Simulation summary

DFT-r2SCAN predicts that Al2Zn2Ag5 (#2) has a C26 of -7.0 GPa, a C34 of -7.1 GPa and a C36 of -6.5 GPa.

DFT-r2SCAN gives Zr6As2N (#12) a C46 of 12.5 GPa.

r2SCAN+rVV10 predicts that MnAsTe4 (#10) has a C46 of -5.8 GPa.

r2SCAN+U gives Mg2Mn3O8 (P63mc) a C11 of 325 GPa, a C12 of 120 GPa, a C13 of 95.7 GPa, a C33 of 196 GPa and a C44 of 53.6 GPa.

DFT-r2SCAN predicts that Zn3ScCa2 (#65) has a C44 of 38.5 GPa, a C55 of 40.2 GPa and a C66 of 15.1 GPa.

DFT-r2SCAN predicts that CaSr (#123) has a C11 of 26.1 GPa, a C12 of 3.8 GPa, a C13 of 12.7 GPa, a C33 of 18.5 GPa, a C44 of 11.7 GPa and a C66 of 3.0 GPa.

r2SCAN+rVV10 predicts that MgBi2F12 (#2) has a C24 of 3.0 GPa, a C25 of -2.3 GPa, a C26 of -0.9 GPa, a C34 of 1.1 GPa, a C35 of 1.4 GPa and a C36 of -2.0 GPa.

DFT-r2SCAN predicts that green phase CuDy2BaO5 has a C44 of 61.8 GPa, a C55 of 91.5 GPa and a C66 of 57.1 GPa.

DFT-r2SCAN gives Ga3Au2MgCa2 (#8) a C11 of 108 GPa, a C12 of 48.6 GPa, a C13 of 36.6 GPa, a C22 of 124 GPa, a C23 of 58.0 GPa and a C33 of 92.1 GPa.

DFT-r2SCAN predicts that Mo2NiPt (Pmmn) has a C44 of 60.5 GPa, a C55 of 120 GPa and a C66 of 88.8 GPa.

DFT-r2SCAN gives Ga2Ag3Sc2 (#65) a C11 of 141 GPa, a C12 of 72.0 GPa, a C13 of 74.7 GPa, a C22 of 153 GPa, a C23 of 61.0 GPa and a C33 of 96.8 GPa.

DFT-r2SCAN gives Ga3Ca4Ge (#25) a C11 of 95.7 GPa, a C12 of 22.8 GPa, a C13 of 23.6 GPa, a C22 of 62.5 GPa, a C23 of 30.7 GPa and a C33 of 80.0 GPa.

r2SCAN+rVV10 gives TlBiO2 (C2/c) a C44 of 15.6 GPa, a C55 of 45.9 GPa, a C66 of 16.1 GPa, a C15 of -7.1 GPa, a C25 of -0.1 GPa and a C35 of -14.6 GPa.

r2SCAN+U predicts that TaCrMn2O6 (#146) has a C15 of -4.4 GPa.

r2SCAN+rVV10 gives C2H6BiN9OS (#2) a C24 of 1.1 GPa, a C25 of -0.9 GPa, a C26 of 3.4 GPa, a C34 of -6.1 GPa, a C35 of -2.1 GPa and a C36 of -0.3 GPa.

DFT-r2SCAN predicts that TaNb4W4 (I4/mmm) has a C11 of 359 GPa, a C12 of 170 GPa, a C13 of 164 GPa, a C33 of 383 GPa, a C44 of 56.6 GPa and a C66 of 55.2 GPa.

DFT-r2SCAN gives NpNa2RbO5 (#71) (remark: elastically unstable) a C44 of -27.8 GPa, a C55 of 32.3 GPa and a C66 of 22.7 GPa.

DFT-r2SCAN gives Zr3Hf2ScN6 (#12) a C46 of 35.9 GPa.

r2SCAN+rVV10 gives C6H6CaCl2N2O (#7) a C46 of -2.8 GPa.

DFT-r2SCAN predicts that Y3MgAg3In2 (Amm2) has a C44 of 31.9 GPa, a C55 of 45.5 GPa and a C66 of 48.9 GPa.

DFT-r2SCAN gives PtZrCa (#129) a C11 of 125 GPa, a C12 of 47.7 GPa, a C13 of 50.6 GPa, a C33 of 98.3 GPa, a C44 of 19.5 GPa and a C66 of 29.1 GPa.

DFT-r2SCAN predicts that Al2Ni6Tb3 (#229) has a C11 of 160 GPa, a C12 of 82.3 GPa and a C44 of 67.6 GPa.

DFT-r2SCAN predicts that InPO4·H2O (#2) has a C11 of 116 GPa, a C12 of 46.7 GPa, a C13 of 5.7 GPa, a C22 of 174 GPa, a C23 of 36.6 GPa and a C33 of 155 GPa.

DFT-r2SCAN predicts that Al2SiO5 (#58) has a C11 of 226 GPa, a C12 of 86.9 GPa, a C13 of 105 GPa, a C22 of 297 GPa, a C23 of 93.8 GPa and a C33 of 358 GPa.

DFT-r2SCAN predicts that SnZn2 (#63) has a C44 of 32.3 GPa, a C55 of 40.2 GPa and a C66 of 19.4 GPa.

r2SCAN+rVV10 gives AgLaSrSe3 (#11) a C44 of 24.3 GPa, a C55 of 10.8 GPa, a C66 of 28.3 GPa, a C15 of 13.3 GPa, a C25 of 3.7 GPa and a C35 of 11.2 GPa.

r2SCAN+U gives Na2NiO2 (Cmc21) a C11 of 282 GPa, a C12 of 37.5 GPa, a C13 of 23.2 GPa, a C22 of 103 GPa, a C23 of 72.5 GPa and a C33 of 119 GPa.

DFT-r2SCAN predicts that AlAgGe2O6 (#15) has a C11 of 65.3 GPa, a C12 of 29.2 GPa, a C13 of 38.8 GPa, a C22 of 81.9 GPa, a C23 of 80.0 GPa and a C33 of 155 GPa.

DFT-r2SCAN gives Ba(NO3)Cl (Pnma) a C44 of 16.5 GPa, a C55 of 21.0 GPa and a C66 of 19.9 GPa.

r2SCAN+U gives Ag3MnF6 (P21/c) a C11 of 72.1 GPa, a C12 of 65.5 GPa, a C13 of 49.4 GPa, a C22 of 84.0 GPa, a C23 of 56.6 GPa and a C33 of 69.6 GPa.

DFT-r2SCAN gives GaPtIrMg (#216) (remark: elastically unstable) a C11 of 152 GPa, a C12 of 209 GPa and a C44 of 103 GPa.

r2SCAN+rVV10 predicts that ZnGdCsSe3 (#63) has a C11 of 68.5 GPa, a C12 of 16.3 GPa, a C13 of 11.3 GPa, a C22 of 36.8 GPa, a C23 of 11.6 GPa and a C33 of 84.2 GPa.